Calculated properties

crystal  symmetry  functional  remark  result
strontium lanthanum vanadium oxide SrLaVO4  I4mm  r²SCAN+U  -  unit-cell volume 189.6 Å³; number of atoms in the cell 14
silver oxide AgO2  Fd-3m  MACE-MPA-0 (machine-learned potential)  -  cell volume V (48 atoms) 773.8 Å³; volume per atom 16.12 Å³
NaU2Br6  P-3  r²SCAN+rVV10  -  cell volume V 252.4 Å³; number of formula units Z 1; volume per atom 28.04 Å³
Zr2GeSiSe2  P21/m  r2SCAN  -  volume of the conventional unit cell 227.8 Å³; number of formula units Z 2
hafnium titanium oxide HfTiO4  I-4m2  PBE  -  cell volume (12 atoms) 153.5 Å³; volume per atom 12.79 Å³
silver cadmium aluminum selenide AgCd2AlSe4  I-42m  OFR2  -  unit cell volume 418.1 Å³; number of formula units Z 2; volume per atom 26.13 Å³
AgSbTe2  R-3m  PBEsol  -  volume of the conventional unit cell (hexagonal axes, Z = 3) 323.3 Å³
barium lead oxide Ba3PbO5  P-43m  HSE06  -  conventional cell volume (Z = 1) 190.8 Å³
magnesium cadmium mercury telluride Mg3Cd2HgTe6  Cm  PBEsol  -  conventional cell volume 813.2 Å³; number of atoms in the cell 24
Ca2CdNi2  Immm  LDA  -  unit cell volume 191.3 Å³; number of formula units Z 2
CuSeS3  C2  r²SCAN+rVV10  -  unit cell volume (20 atoms) 464.0 Å³
cadmium indium aluminum sulfide CdInAlS4  I-4  r²SCAN+rVV10  -  unit cell volume (Z = 2) 338.7 Å³; volume per atom 24.19 Å³
lithium calcium arsenide LiCaAs  P4/nmm  r2SCAN  -  unit cell volume 170.2 Å³; number of formula units Z 2; volume per atom 28.37 Å³
lead tin magnesium selenide Pb2SnMg2Se5  I4mm  r2SCAN  -  unit cell volume 523.1 Å³; number of formula units Z 2
Al4PAs3  C2/m  PBEsol  -  unit-cell volume 280.2 Å³; number of formula units Z 2; volume per atom 17.51 Å³
Tb2V6MnAu intermetallic  P4mm  PBE  -  unit cell volume (10 atoms) 175.6 Å³; volume per atom 17.56 Å³
Sr2SiO4  I4/mmm  r2SCAN  -  unit-cell volume (Z = 2) 168.0 Å³
B1 ScN  -  rSCAN  -  volume of the unit cell (Z = 4) 91.34 Å³
potassium gallium zirconium bromide KGaZrBr6  P-31c  r²SCAN+rVV10  -  conventional cell volume (Z = 2) 621.0 Å³; volume per atom 34.50 Å³
AuCsBr3 perovskite  I4/mmm  SevenNet-l3i5 (machine-learned potential)  -  unit cell volume 731.8 Å³; number of atoms in the cell 20; volume per atom 36.59 Å³
ScRh3Au2  P-3m1  r2SCAN  -  cell volume (Z = 4) 378.0 Å³; volume per atom 15.75 Å³
face-centered cubic Ir  -  WC  -  unit cell volume 56.76 Å³; number of atoms in the cell 4
CaBe2Ge2-type Ir2LaSi2  -  PET-MAD-S 1.6 (machine-learned potential)  -  unit-cell volume 176.4 Å³; number of atoms in the cell 10
K2SnGeBr6  R3  r2SCAN  doubtful: this method may have relaxed the cell to another structure than the given one  unit cell volume (hexagonal axes) 1140 Å³; number of formula units Z 3; volume per atom 38.00 Å³